Y3Rh7P2 [Cmmm] | r2SCAN | volume-specific absorption cross-section σ_abs/V of a small sphere in H₂O (400–700 nm): 15 μm²/μm³ | volume-specific absorption cross-section σ_abs/V of a small sphere in H₂O (700–1350 nm): 4.1 μm²/μm³
HfRu₆Sc₅ [Immm] | r2SCAN | volume-specific absorption cross-section σ_abs/V of a small sphere in H₂O (400–700 nm): 13 μm²/μm³ | volume-specific absorption cross-section σ_abs/V of a small sphere in H₂O (700–1350 nm): 11 μm²/μm³
Ta3Sb [Pm-3n] | r2SCAN | volume-specific absorption cross-section σ_abs/V of a small sphere in H₂O (400–700 nm): 9.4 μm²/μm³ | volume-specific absorption cross-section σ_abs/V of a small sphere in H₂O (700–1350 nm): 4.0 μm²/μm³
CuSnY [Pnma] | r2SCAN | volume-specific absorption cross-section σ_abs/V of a small sphere in H₂O (400–700 nm): 15 μm²/μm³ | volume-specific absorption cross-section σ_abs/V of a small sphere in H₂O (700–1350 nm): 4.8 μm²/μm³
Ba₃C₄Ni [C2/m] | r2SCAN | volume-specific absorption cross-section σ_abs/V of a small sphere in H₂O (400–700 nm): 25 μm²/μm³ | volume-specific absorption cross-section σ_abs/V of a small sphere in H₂O (700–1350 nm): 13 μm²/μm³
MoNb [Cmmm] | r2SCAN | volume-specific absorption cross-section σ_abs/V of a small sphere in H₂O (400–700 nm): 11 μm²/μm³ | volume-specific absorption cross-section σ_abs/V of a small sphere in H₂O (700–1350 nm): 3.6 μm²/μm³
Ca₂CuN [Cmcm] | r2SCAN | volume-specific absorption cross-section σ_abs/V of a small sphere in H₂O (400–700 nm): 26 μm²/μm³ | volume-specific absorption cross-section σ_abs/V of a small sphere in H₂O (700–1350 nm): 6.5 μm²/μm³
AsErPd [Pnma] | r2SCAN | volume-specific absorption cross-section σ_abs/V of a small sphere in H₂O (400–700 nm): 10 μm²/μm³ | volume-specific absorption cross-section σ_abs/V of a small sphere in H₂O (700–1350 nm): 2.6 μm²/μm³
AlAuY [P6̄2m] | r2SCAN | volume-specific absorption cross-section σ_abs/V of a small sphere in H₂O (400–700 nm): 16 μm²/μm³ | volume-specific absorption cross-section σ_abs/V of a small sphere in H₂O (700–1350 nm): 4.6 μm²/μm³
Fe3Al [Pm-3n] | r2SCAN | volume-specific absorption cross-section σ_abs/V of a small sphere in H₂O (400–700 nm): 18 μm²/μm³ | volume-specific absorption cross-section σ_abs/V of a small sphere in H₂O (700–1350 nm): 5.0 μm²/μm³
Ba₃PdPt [C2/m] | r2SCAN | volume-specific absorption cross-section σ_abs/V of a small sphere in H₂O (400–700 nm): 24 μm²/μm³ | volume-specific absorption cross-section σ_abs/V of a small sphere in H₂O (700–1350 nm): 11 μm²/μm³
Ir₅PtTi₂ [Pbam] | r2SCAN | volume-specific absorption cross-section σ_abs/V of a small sphere in H₂O (400–700 nm): 5.5 μm²/μm³ | volume-specific absorption cross-section σ_abs/V of a small sphere in H₂O (700–1350 nm): 3.6 μm²/μm³
ScMgGa3 [Cmcm] | r2SCAN | volume-specific absorption cross-section σ_abs/V of a small sphere in H₂O (400–700 nm): 10 μm²/μm³ | volume-specific absorption cross-section σ_abs/V of a small sphere in H₂O (700–1350 nm): 3.8 μm²/μm³
DyWC2 [Pnma] | r2SCAN | volume-specific absorption cross-section σ_abs/V of a small sphere in H₂O (400–700 nm): 14 μm²/μm³ | volume-specific absorption cross-section σ_abs/V of a small sphere in H₂O (700–1350 nm): 6.8 μm²/μm³
Ag₁₂InZn₃ [P4/mmm] | r2SCAN | volume-specific absorption cross-section σ_abs/V of a small sphere in H₂O (400–700 nm): 26 μm²/μm³ | volume-specific absorption cross-section σ_abs/V of a small sphere in H₂O (700–1350 nm): 1.1 μm²/μm³
Zr5Sn3Se [P63/mcm] | r2SCAN | volume-specific absorption cross-section σ_abs/V of a small sphere in H₂O (400–700 nm): 13 μm²/μm³ | volume-specific absorption cross-section σ_abs/V of a small sphere in H₂O (700–1350 nm): 5.6 μm²/μm³
La4CoBi [C2/c] | r2SCAN | volume-specific absorption cross-section σ_abs/V of a small sphere in H₂O (400–700 nm): 15 μm²/μm³ | volume-specific absorption cross-section σ_abs/V of a small sphere in H₂O (700–1350 nm): 5.5 μm²/μm³
SiSr₃Zn₃ [C2/m] | r2SCAN | volume-specific absorption cross-section σ_abs/V of a small sphere in H₂O (400–700 nm): 22 μm²/μm³ | volume-specific absorption cross-section σ_abs/V of a small sphere in H₂O (700–1350 nm): 8.0 μm²/μm³
BaSr2SiO [P4/mmm] | r2SCAN+rVV10 | volume-specific absorption cross-section σ_abs/V of a small sphere in H₂O (400–700 nm): 15 μm²/μm³ | volume-specific absorption cross-section σ_abs/V of a small sphere in H₂O (700–1350 nm): 5.1 μm²/μm³
B₂Cr₂Si [Cmmm] | r2SCAN | volume-specific absorption cross-section σ_abs/V of a small sphere in H₂O (400–700 nm): 12 μm²/μm³ | volume-specific absorption cross-section σ_abs/V of a small sphere in H₂O (700–1350 nm): 3.4 μm²/μm³
FeAl [Imma] | r2SCAN | volume-specific absorption cross-section σ_abs/V of a small sphere in H₂O (400–700 nm): 14 μm²/μm³ | volume-specific absorption cross-section σ_abs/V of a small sphere in H₂O (700–1350 nm): 5.2 μm²/μm³
Cu₂Mg₂Si [C2/c] | r2SCAN | volume-specific absorption cross-section σ_abs/V of a small sphere in H₂O (400–700 nm): 12 μm²/μm³ | volume-specific absorption cross-section σ_abs/V of a small sphere in H₂O (700–1350 nm): 4.2 μm²/μm³
Ag₃Al₄SiSr₂ [P4̄m2] | r2SCAN | volume-specific absorption cross-section σ_abs/V of a small sphere in H₂O (400–700 nm): 18 μm²/μm³ | volume-specific absorption cross-section σ_abs/V of a small sphere in H₂O (700–1350 nm): 7.1 μm²/μm³
ErInZn [P6₃/mmc] | r2SCAN | volume-specific absorption cross-section σ_abs/V of a small sphere in H₂O (400–700 nm): 17 μm²/μm³ | volume-specific absorption cross-section σ_abs/V of a small sphere in H₂O (700–1350 nm): 6.5 μm²/μm³
BiN₂U₂ [I4/mmm] | r2SCAN | volume-specific absorption cross-section σ_abs/V of a small sphere in H₂O (400–700 nm): 13 μm²/μm³ | volume-specific absorption cross-section σ_abs/V of a small sphere in H₂O (700–1350 nm): 5.2 μm²/μm³
GaMg₅Y₆ [Cmmm] | r2SCAN | volume-specific absorption cross-section σ_abs/V of a small sphere in H₂O (400–700 nm): 18 μm²/μm³ | volume-specific absorption cross-section σ_abs/V of a small sphere in H₂O (700–1350 nm): 6.0 μm²/μm³
VCo5Ga2 [I4/mmm] | r2SCAN | volume-specific absorption cross-section σ_abs/V of a small sphere in H₂O (400–700 nm): 10 μm²/μm³ | volume-specific absorption cross-section σ_abs/V of a small sphere in H₂O (700–1350 nm): 3.4 μm²/μm³
Au₃Rb₂ [Immm] | r2SCAN | volume-specific absorption cross-section σ_abs/V of a small sphere in H₂O (400–700 nm): 23 μm²/μm³ | volume-specific absorption cross-section σ_abs/V of a small sphere in H₂O (700–1350 nm): 8.7 μm²/μm³
IrPdRh₆ [P4/mmm] | r2SCAN | volume-specific absorption cross-section σ_abs/V of a small sphere in H₂O (400–700 nm): 6.5 μm²/μm³ | volume-specific absorption cross-section σ_abs/V of a small sphere in H₂O (700–1350 nm): 1.4 μm²/μm³
Ca₃LaTl₄ [R3̄m] | r2SCAN | volume-specific absorption cross-section σ_abs/V of a small sphere in H₂O (400–700 nm): 23 μm²/μm³ | volume-specific absorption cross-section σ_abs/V of a small sphere in H₂O (700–1350 nm): 5.5 μm²/μm³
AgAu₂Sn [Pmmn] | r2SCAN | volume-specific absorption cross-section σ_abs/V of a small sphere in H₂O (400–700 nm): 12 μm²/μm³ | volume-specific absorption cross-section σ_abs/V of a small sphere in H₂O (700–1350 nm): 3.3 μm²/μm³
Sc2HfZrP4 [P2/m] | r2SCAN | volume-specific absorption cross-section σ_abs/V of a small sphere in H₂O (400–700 nm): 14 μm²/μm³ | volume-specific absorption cross-section σ_abs/V of a small sphere in H₂O (700–1350 nm): 13 μm²/μm³